Computed values

Within GGA-PBEsol, SmAu₂Ge₂ (space group #11) is found to have an E_g (PBEsol, f bands excluded, Hubbard-I valence) of 0.0 eV.

Within GGA-PBEsol, EuGaF₅ (space group #4) is found to have an E_g (PBEsol, f bands excluded, Hubbard-I valence) of 5.9 eV.

RbEuHf₂O₆ (space group #162) was studied in GGA-PBEsol, where its E_g (PBEsol, f bands excluded, Hubbard-I valence) equals 4.4 eV.